DFT results

SnCl2 (tin chloride) [Fm-3m]; rev-vdW-DF2; energy relative to the Pnma structure: 53.13 meV/atom